DFT results

FeBiSbO6 [P312]
functional: r2SCAN+U
density of states at the Fermi level: 0.14 per eV per atom

HgAsP [P-1]
functional: r2SCAN+rVV10
density of states at the Fermi level: 0.28 per eV per atom

BiPd2Ba2 [Immm]
functional: r2SCAN+rVV10
density of states at the Fermi level: 0.46 per eV per atom

Au2RhLa [C2/c]
functional: r²SCAN
density of states at the Fermi level: 0.36 per eV per atom

Nd2AlGe6 [C2/m]
functional: r²SCAN
density of states at the Fermi level: 0.24 per eV per atom

Pt4MgCa2Ge3 [P-4m2]
functional: r²SCAN
density of states at the Fermi level: 0.56 per eV per atom

PdNiCo [I4mm]
functional: r²SCAN
density of states at the Fermi level: 0.74 per eV per atom

Zn3ZrMg [Cmcm]
functional: r²SCAN
density of states at the Fermi level: 0.48 per eV per atom

RhCo2Fe8 [C2/m]
functional: r²SCAN
density of states at the Fermi level: 0.34 per eV per atom

Ga3Ti7Hf3Sb3 [P-62m]
functional: r²SCAN
density of states at the Fermi level: 0.52 per eV per atom

MoZrB2 [Amm2]
functional: r²SCAN
density of states at the Fermi level: 0.15 per eV per atom

In3Ir2Sc3 [P-62m]
functional: r²SCAN
density of states at the Fermi level: 0.59 per eV per atom

In2IrBa [Cmcm]
functional: r²SCAN
density of states at the Fermi level: 0.48 per eV per atom

SnAl6Ga12 [R-3m]
functional: r²SCAN
density of states at the Fermi level: 0.33 per eV per atom

ZrRhSr2O6 [P-1]
functional: r²SCAN
density of states at the Fermi level: 0.38 per eV per atom

Pt6YCa5 [Cmmm]
functional: r²SCAN
density of states at the Fermi level: 0.18 per eV per atom

ZnRu2Nb [P4/mmm]
functional: r²SCAN
density of states at the Fermi level: 0.42 per eV per atom

ScNb2 [I4/mmm]
functional: r²SCAN
density of states at the Fermi level: 1.03 per eV per atom

Am4Cr3MgO12 [P-1]
functional: r2SCAN+U
density of states at the Fermi level: 0.30 per eV per atom

Pd9Fe2Mn [P4/mmm]
functional: r²SCAN
density of states at the Fermi level: 0.59 per eV per atom

InRhNiTi [I-4m2]
functional: r²SCAN
density of states at the Fermi level: 0.33 per eV per atom

Ir9VNb2 [P4/mmm]
functional: r²SCAN
density of states at the Fermi level: 0.34 per eV per atom

MnNi2PdPt [P21/m]
functional: r²SCAN
density of states at the Fermi level: 0.73 per eV per atom

Mn2AlC [P63/mmc]
functional: r²SCAN
density of states at the Fermi level: 0.33 per eV per atom